First-principles data

r²SCAN predicts that Ti4C3As [P63/mmc] has a resistivity–mean free path product along the worst axis of 17.3 ×10⁻¹⁶ Ω m².
r2SCAN+rVV10 predicts that Al2MgSe4 [P2] has a density of 4.00 g/cm³ and a crystal binding energy relative to isolated atoms of 3.91 eV atom⁻¹.
PBEsol gives Ir2CaBP [I4mm] a lowest Γ-point phonon frequency excluding acoustic modes (imaginary reported as negative) of 115.4 cm^-1, a basal-plane ρe-ph at room temperature of 30.06 μΩ cm, a c-axis electron-phonon resistivity at room temperature of 28.13 μΩ cm, a total EPC strength λ of 0.495 and an electron mean free path at room temperature of 6.181 nm.
r2SCAN+U gives K2Sr2PuO6 [C2/m] a valence band edge splitting ΔEv between spin channels of 1.05 eV and an energy separation between the spin-up and spin-down conduction band minima of 0.73 eV.